Calculated properties

According to GGA-PBEsol, Zn₄HfAg (P6/mmm) has a unit-cell volume of 93.32 Å³ and a number of formula units Z of 1.
At the PBEsol+D3 level, AgCd2AlSe4 (Cm) shows a volume of the unit cell of 395.3 Å³ and a number of atoms in the cell of 16.
At the r²SCAN level, Sc3Cu4Ga2 (P-3m1) shows a cell volume (9 atoms) of 138.2 Å³.
At the r2SCAN+rVV10 level, CdSnSe3 (C2221) shows a volume of the conventional unit cell (Z = 4) of 591.0 Å³.
At the MACE-MPA-0+D3(BJ) (machine-learned potential) level, Ga₃Tl₃SeS₂Te₃ (P1) shows a unit cell volume (12 atoms) of 331.8 Å³ and a volume per atom of 27.65 Å³.
At the MACE-MPA-0+D3(BJ) (machine-learned potential) level, C₁₅H₂₆O₃S (P1) shows a unit cell volume of 417.4 Å³ and a number of formula units Z of 1.
At the GGA-PBEsol level, RhRuZr₂ (Fm3̄m) shows a volume of the unit cell of 272.9 Å³ and a number of formula units Z of 4.
At the r²SCAN level, VNi2Rh (I4/mmm) shows a unit cell volume (Z = 2) of 94.56 Å³.